triclinic NaEuP₃O₉ (P-1)
functional: r²SCAN
cell volume V (Z = 2): 367.6 Å³

cubic Ca₂AuSb (Fm-3m)
functional: PET-OMAD-S (machine-learned potential)
cell volume V (Z = 4): 402.7 Å³

orthorhombic SnBrF (Ama2)
functional: r²SCAN
cell volume V: 331.3 Å³
number of atoms in the cell: 12

monoclinic Na₂ScBiSe₂S₂ (P2/m)
functional: PBEsol
cell volume V (Z = 1): 184.8 Å³

Fe4SiO5(PO4)F (I-4m2)
functional: r2SCAN+U
cell volume V (32 atoms): 371.5 Å³

Fe6TeSe5 (R3)
functional: PET-OMat-S (machine-learned potential)
remark: doubtful: it relaxed to a cell whose proportions differ from the given one's by over 8%
cell volume V (hexagonal axes): 592.4 Å³
number of formula units Z: 3

CdAlBr5 (Immm)
functional: PBEsol
cell volume V: 416.3 Å³
number of formula units Z: 2

triclinic MnPdO₆ (P1)
functional: r2SCAN+rVV10
cell volume V (8 atoms): 91.92 Å³

hexagonal LaAuGa (P6₃/mmc)
functional: PBEsol
cell volume V (Z = 2): 136.6 Å³

trigonal CsTiO₆Cl (P312)
functional: r2SCAN-L
cell volume V (9 atoms): 140.1 Å³

orthorhombic TaNb₂C₃ (Amm2)
functional: optB88-vdW
cell volume V (Z = 2): 140.7 Å³
volume per atom: 11.73 Å³

tetragonal LaAuGa₂Al₄ (P4/mmm)
functional: MACE-MPA-0 (machine-learned potential)
cell volume V (Z = 1): 157.8 Å³

orthorhombic In₅NAs₄ (Imm2)
functional: MACE-MPA-0 (machine-learned potential)
cell volume V: 526.1 Å³
number of atoms in the cell: 20
volume per atom: 26.30 Å³

skutterudite RhSb₃
functional: BLYP
cell volume V: 878.1 Å³
number of formula units Z: 8

hexagonal Nb₃In (P6₃/mmc)
functional: HSE06
cell volume V: 150.6 Å³
number of atoms in the cell: 8

beta-Sn₃N₄
functional: LDA
cell volume V: 222.1 Å³
number of formula units Z: 2

L12 HoGa₃
functional: HSE06
cell volume V: 75.84 Å³
number of formula units Z: 1
volume per atom: 18.96 Å³

PdSn3P4 (Pmm2)
functional: SevenNet-l3i5 (machine-learned potential)
cell volume V (8 atoms): 201.2 Å³

cubic RhHf (Pm-3m)
functional: MS2
cell volume V: 33.95 Å³
number of formula units Z: 1
volume per atom: 16.97 Å³

cubic Cd₃BeSe₄ (P-43m)
functional: HSE06
cell volume V (Z = 1): 203.6 Å³

monoclinic Li₂MnF₅ (C2/c)
functional: PBEsol
remark: not the ground state
cell volume V: 338.2 Å³
number of atoms in the cell: 32
volume per atom: 10.57 Å³

cubic Cs₂TiTeO₆ (Fm-3m)
functional: HSE06
cell volume V (Z = 4): 532.5 Å³
volume per atom: 13.31 Å³

trigonal SnPbGe₂Te₆ (P312)
functional: vdW-DF3-opt2
cell volume V (Z = 1): 321.9 Å³

rocksalt ScN
functional: PBEsol
cell volume V: 89.08 Å³
number of atoms in the cell: 8
volume per atom: 11.13 Å³